DFT results

Compound  Symmetry  Theory  Remark  Result
ScZr3Ti2  P-62m  r2SCAN meta-GGA  -  shear modulus μ 37.8 GPa; Young's modulus 98.9 GPa; Poisson's coefficient ν 0.31; density 5.26 g/cm^3; B 85.3 GPa; universal anisotropy index A^U 0.05
MgCdGe2As4  I-4  r²SCAN + spin-orbit coupling  The undoped crystal's own electrons and holes change the coefficient by 10 μV/K or more up to 10¹⁸ per cm³ at 900 K, and the second set's often at heavier doping and lower temperature too. Those values hang on the gap, and on giving electrons and holes the same relaxation time. r2SCAN usually makes a gap too narrow. HSE06 gives these bands a gap of 1.10 eV  undoped electrical conductivity over relaxation time at 600 K 0.0020 ×10¹⁸ per Ω m s; undoped electrical conductivity over relaxation time at 900 K 0.043 ×10¹⁸ per Ω m s